Calculated properties

compound, space group, case, theory, remark, result
Hf₂ZrNiPd₃As₄, Pm, free holes, r2SCAN + spin-orbit coupling, "The undoped crystal's own electrons and holes change the coefficient by 10 μV/K or more up to 10²⁰ per cm³ at 300 K, up to 10²¹ at 600 K and up to 10²¹ at 900 K, and the second set's often at heavier doping and lower temperature too. Those values, of which some even have their sign reversed, hang on the overlap, and on giving electrons and holes the same relaxation time. r2SCAN can close a real gap. HSE06 gives these bands no gap", thermopower at 900 K for a doping level of 1e+18 cm⁻³ 1 μV/K; thermopower at 900 K for a doping level of 1e+19 cm⁻³ 2 μV/K; thermopower at 900 K for a doping level of 1e+20 cm⁻³ 7 μV/K; thermopower at 900 K for a doping level of 1e+21 cm⁻³ 37 μV/K
Sr(H₂PO₂)₂, C2/c, free holes, HSE06 + spin-orbit coupling, -, thermopower at 900 K for a doping level of 1e+18 cm⁻³ 816 μV/K; thermopower at 900 K for a doping level of 1e+19 cm⁻³ 618 μV/K; thermopower at 900 K for a doping level of 1e+20 cm⁻³ 419 μV/K; thermopower at 900 K for a doping level of 1e+21 cm⁻³ 222 μV/K
Ag₂ZnSnTe₂S₂, Fmm2, free carriers (electrons), r2SCAN + spin-orbit coupling, "The undoped crystal's own electrons and holes change the coefficient by 10 μV/K or more up to 10¹⁹ per cm³ at 300 K, up to 10²⁰ at 600 K and up to 10²⁰ at 900 K, and the second set's often at heavier doping and lower temperature too. Those values, of which some even have their sign reversed, hang on the overlap, and on giving electrons and holes the same relaxation time. r2SCAN can close a real gap. HSE06 gives these bands a gap of 0.24 eV", thermopower at 900 K for a doping level of 1e+18 cm⁻³ 7 μV/K; thermopower at 900 K for a doping level of 1e+19 cm⁻³ -1 μV/K; thermopower at 900 K for a doping level of 1e+20 cm⁻³ -63 μV/K; thermopower at 900 K for a doping level of 1e+21 cm⁻³ -79 μV/K
C₃H₄AgN₃, Pna2₁, free carriers (electrons), HSE06 + spin-orbit coupling, -, thermopower at 900 K for a doping level of 1e+18 cm⁻³ -757 μV/K; thermopower at 900 K for a doping level of 1e+19 cm⁻³ -559 μV/K; thermopower at 900 K for a doping level of 1e+20 cm⁻³ -361 μV/K; thermopower at 900 K for a doping level of 1e+21 cm⁻³ -165 μV/K
MgCN2, P63/mmc, holes, HSE06 + spin-orbit coupling, -, thermopower at 900 K for a doping level of 1e+18 cm⁻³ 789 μV/K; thermopower at 900 K for a doping level of 1e+19 cm⁻³ 591 μV/K; thermopower at 900 K for a doping level of 1e+20 cm⁻³ 393 μV/K; thermopower at 900 K for a doping level of 1e+21 cm⁻³ 203 μV/K
X2-Lu₂SiO₅, -, free holes, HSE06 + spin-orbit coupling, -, thermopower at 900 K for a doping level of 1e+19 cm⁻³ 573 μV/K; thermopower at 900 K for a doping level of 1e+20 cm⁻³ 373 μV/K; thermopower at 900 K for a doping level of 1e+21 cm⁻³ 166 μV/K
MoO2Cl2·H2O, Pmn21, holes, r2SCAN + spin-orbit coupling, -, thermopower at 900 K for a doping level of 1e+18 cm⁻³ 880 μV/K; thermopower at 900 K for a doping level of 1e+19 cm⁻³ 681 μV/K; thermopower at 900 K for a doping level of 1e+20 cm⁻³ 483 μV/K; thermopower at 900 K for a doping level of 1e+21 cm⁻³ 285 μV/K
AgGeF₅, C2/c, free carriers (electrons), HSE06 + spin-orbit coupling, -, thermopower at 900 K for a doping level of 1e+18 cm⁻³ -559 μV/K; thermopower at 900 K for a doping level of 1e+19 cm⁻³ -362 μV/K; thermopower at 900 K for a doping level of 1e+20 cm⁻³ -176 μV/K
BaInAsO, Pmc2₁, free carriers (electrons), HSE06 + spin-orbit coupling, -, thermopower at 900 K for a doping level of 1e+18 cm⁻³ -492 μV/K; thermopower at 900 K for a doping level of 1e+19 cm⁻³ -300 μV/K; thermopower at 900 K for a doping level of 1e+20 cm⁻³ -132 μV/K
Ba₂MgAsP, Cmc2₁, free holes, HSE06 + spin-orbit coupling, -, thermopower at 900 K for a doping level of 1e+18 cm⁻³ 634 μV/K; thermopower at 900 K for a doping level of 1e+19 cm⁻³ 438 μV/K; thermopower at 900 K for a doping level of 1e+20 cm⁻³ 249 μV/K; thermopower at 900 K for a doping level of 1e+21 cm⁻³ 99 μV/K
AgInTeS4, Imma, holes, r2SCAN + spin-orbit coupling, "The undoped crystal's own electrons and holes change the coefficient by 10 μV/K or more up to 10¹⁸ per cm³ at 600 K and up to 10¹⁹ at 900 K, and the second set's often at heavier doping and lower temperature too. Those values, of which some even have their sign reversed, hang on the gap, and on giving electrons and holes the same relaxation time. r2SCAN usually makes a gap too narrow. HSE06 gives these bands a gap of 1.16 eV", thermopower at 900 K for a doping level of 1e+18 cm⁻³ -248 μV/K; thermopower at 900 K for a doping level of 1e+19 cm⁻³ 414 μV/K; thermopower at 900 K for a doping level of 1e+20 cm⁻³ 394 μV/K; thermopower at 900 K for a doping level of 1e+21 cm⁻³ 197 μV/K
BiAlO₃, Pmc2₁, free carriers (electrons), HSE06 + spin-orbit coupling, -, thermopower at 900 K for a doping level of 1e+18 cm⁻³ -581 μV/K; thermopower at 900 K for a doping level of 1e+19 cm⁻³ -384 μV/K; thermopower at 900 K for a doping level of 1e+20 cm⁻³ -195 μV/K; thermopower at 900 K for a doping level of 1e+21 cm⁻³ -63 μV/K